We ran DFT-r2SCAN on Ti1 W3 (Immm, #71) and found that its Fermi-level density of states g(EF) in the presence of SOC is 0.74 per eV per atom and its binding energy per atom relative to free atoms (SOC included) is 6.91 eV atom⁻¹.
When the (0 0 1) surface of Fe1 Mg1 O6 Si2 (C2/c, #15) (O-terminated, with O, O and Si beneath, from the bulk band edges) is calculated with r²SCAN+U, the E_vac − E_VBM is 5.16 eV.
When the Ta_Mo–Hᵢ complex in 2H-molybdenum disulfide is calculated with DFT-HSE06, the binding energy of the complex (Ta_Mo′ + Hᵢ• -> (Ta_Mo-Hᵢ)×, energy cost of separating the pair) is 0.52 eV.
We ran r²SCAN+U+rVV10 on Cl8 Ge2 K1 V1 (P1̄, #2) and found that its ΔE_hull is 57 meV/atom and its crystal density is 2.83 g/cm³.
When Li3 Mn1 N3 Na1 (R3̄, #148) is calculated with r²SCAN + spin-orbit coupling, the spin magnetization is 0.13 T.
We ran DFT-r2SCAN on K3Pr2HoO6 (C2/m) and found that its hole effective mass at 7° from the a axis is 3.0 mₑ, its hole eff. mass (b direction) is 3.8 mₑ and its hole effective mass at 7° from the c* axis is 14 mₑ.
When Ni2 Pt1 (Immm, #71) is calculated with DFT-r2SCAN, the elastic stiffness constant C11 is 369 GPa, the elastic stiffness constant C12 is 177 GPa, the elastic stiffness constant C13 is 147 GPa, the elastic stiffness constant C22 is 278 GPa, the elastic stiffness constant C23 is 198 GPa and the elastic stiffness constant C33 is 371 GPa.
When Ag1 Ir1 Zn2 (P4/mmm, #123) is calculated with DFT-r2SCAN, the 5d orbital population per Ir atom (occupied states) is 8.5, the mean energy of the filled iridium 5d states measured from the Fermi level is -2.61 eV, the 4d orbital population per Ag atom (occupied states) is 9.9, the mean energy of the filled silver 4d states measured from the Fermi level is -5.78 eV, the 3d orbital population per Zn atom (occupied states) is 10 and the mean energy of the filled zinc 3d states measured from the Fermi level is -7.64 eV.
We ran DFT-r2SCAN on Fe1 Pd1 Pt14 (Amm2, #38) and found that its Fermi-level density of states g(EF) in the presence of SOC is 1.28 per eV per atom.
When RbScS2O8 (P-3) is calculated with DFT-HSE06, the theoretical maximum bandgap in the neighbourhood of the Fermi energy is 6.228 eV and the theoretical occupied-unoccupied gap is 6.228 eV.
We ran DFT-r2SCAN on Pt4 Th3 (R3̄, #148) (remark: metallic, and in good metals electrons carry most of the heat) and found that its ratio of bulk to shear moduli (K/G) is 4.82, its compressional wave velocity is 3.36 km s⁻¹, its shear sound velocity is 1.35 km s⁻¹, its average sound speed v_avg is 1.53 km s⁻¹, its Debye temperature is 161 K and its minimum lattice thermal conductivity is 0.42 W m⁻¹ K⁻¹.
When amorphous Hf₂₂Si₁₁.₃O₆₆.₇ is calculated with r²SCAN+rVV10 (remark: a learned potential made the glass), the ε∞ is 3.51 and the total static dielectric constant is 12.3.
We ran DFT-r2SCAN on B2 Mg1 Rh3 (P6/mmm, #191) and found that its ε″ (interband, 0.5 eV) is 27, its ε″ (interband, 0.75 eV) is 26, its ε″ (interband, 1 eV) is 26, its ε″ (interband, 1.25 eV) is 15, its ε″ (interband, 1.5 eV) is 21 and its ε″ (interband, 2 eV) is 19.
We ran DFT-r2SCAN on β-calcium tetraborate and found that its highest linear electro-optical (Pockels) coefficient is 1.25 pm/V, its maximum electro-optic figure of merit n³r is 6.56 pm/V and its maximum electro-optic figure of merit n³r/ε (ε along the field) is 0.64 pm/V.
We ran r²SCAN+rVV10 on Nb (110) (Im3̄m) grown on BaTe₃ (100) (P4̄2₁m) and found that its shortest film–substrate distance is 2.73 Å and its dipole potential step across the interface is -0.685 eV.
We ran DFT-r2SCAN on a dilute Pt solute in IrSn4 (P3121) (remark: it replaces Ir) and found that its solution energy E_sol at solute saturation is 0.38 eV and its ΔV on adding the solute is 2.6 Å³ per solute atom.
When Ba2 Ca1 S3 (P3̄m1, #164) is calculated with vdW-DF-cx, the shear modulus (VRH average) is 28.99 GPa, the Hill-averaged Young's modulus is 72.84 GPa, the elastic stiffness coefficient c11 is 83.08 GPa, the elastic stiffness coefficient c12 is 27.74 GPa and the elastic stiffness coefficient c13 is 36.43 GPa.
We ran r²SCAN+rVV10 on WS₂ (0001) (P6₃/mmc) grown on BaTiO₃ (100) (Amm2) and found that its interfacial work of separation is 0.52 J m-2, its shortest film–substrate distance is 2.83 Å and its dipole potential step across the interface is -0.32 eV.
We ran DFT-PBEsol on the point defect Cl_O (6-fold site) in Bi4 Ca10 O3 (I4/mmm, #139) (1 in 6) and found that its density of states within about 0.4 eV of the Fermi energy is 0.505 states/eV per atom.
When O10 Pb2 Rb1 Ta3 (P4/mmm, #123) is calculated with r²SCAN + spin-orbit coupling, the magnitude of the valence-band spin splitting is 0.00 meV, the valence-band spin-splitting constant is 0.00 eV Å, the conduction-band spin splitting Δc is 0.00 meV and the spin-splitting parameter α of the conduction band is 0.00 eV Å.
When a dilute As solute in Ti2GeSi3 (C2221) is calculated with DFT-r2SCAN (remark: it replaces Ge; with a chemical potential of 0.0 eV for the replaced atom), the ΔH_sol (elemental solute reference) is -0.34 eV.
We ran DFT-r2SCAN on wurtzite-stannite Cu₂MnSiS₄ and found that its V/N is 18.4 A^3/atom.
When As3 P2 Se1 Y6 (C2/m, #12) is calculated with DFT-r2SCAN, the 4d orbital population per Y atom (occupied states) is 2.0, the 4s orbital population per As atom (occupied states) is 1.5, the mean energy of the filled arsenic 4s states measured from the Fermi level is -10.98 eV, the 4p orbital population per As atom (occupied states) is 4.0, the mean energy of the filled arsenic 4p states measured from the Fermi level is -2.85 eV and the 3p orbital population per P atom (occupied states) is 4.0.
We ran DFT-HSE06 on MgSiO₃ (magnesium metasilicate) (R3c, #161) (at 1.5 GPa) and found that its theoretical direct band gap is 7.701 eV. As measured, MgSiO3 (enstatite, Pbca) at ambient pressure has a band gap of 8.8 eV (300 K, normal-incidence specular reflectance).
When UAs2O6 (C2/m) is calculated with DFT-HSE06, the theoretical smallest valence-to-conduction band separation at the same k-point is 3.10 eV, the theoretical band gap in the presence of spin-orbit coupling is 2.90 eV and the theoretical spin-orbit-corrected direct band-gap energy is 2.97 eV.
When Ba2 Ge1 S2 Te2 (P2₁/m, #11) is calculated with r²SCAN+rVV10, the vibrational contribution to the free energy at 50 K is 25 meV/atom, the vibrational contribution to the free energy at 100 K is 18 meV/atom, the vibrational contribution to the free energy at 200 K is -9 meV/atom, the vibrational contribution to the free energy at 298 K is -46 meV/atom, the vibrational contribution to the free energy at 600 K is -205 meV/atom and the vibrational contribution to the free energy at 1000 K is -475 meV/atom.
We ran DFT-HSE06 on tetragonal SrHfO3 (I4/mcm) (+1.5% biaxial strain in the (110) plane, other dimensions held) and found that its theoretical bandgap energy is 5.51 eV. As measured, unstrained SrHfO3 (cubic perovskite, Pm-3m) has a band gap of 6.1 eV.
When the (1 0 1) surface of Bi1 Sn2 Sr5 (I4/mcm, #140) is calculated with DFT-PBEsol (remark: perhaps lowered by a distortion), the specific surface energy is 0.62 J m-2.
We ran DFT-HSE06 on LaInS3 (P21/m) and found that its theoretical bandgap energy is 2.01 eV.
We ran DFT-r2SCAN on K2SnO2 (P212121) and found that its elastic stiffness constant C11 is 52.5 GPa, its elastic stiffness constant C12 is 16.0 GPa, its elastic stiffness constant C13 is 7.8 GPa, its elastic stiffness constant C22 is 55.5 GPa, its elastic stiffness constant C23 is 12.9 GPa and its elastic stiffness constant C33 is 45.0 GPa.
When the (1 1 1) surface of Pt2 Rh1 Sb1 (P4/mmm, #123) (Pt2 Rh1 Sb1-terminated, with Pt2 Rh1 Sb1 beneath) is calculated with DFT-r2SCAN, the WF is 4.89 eV.
We ran DFT-HSE06 on Ag2Al2GeO6 (C2/m) and found that its theoretical smallest valence-to-conduction band separation at the same k-point is 3.07 eV and its theoretical band gap in the presence of spin-orbit coupling is 2.99 eV.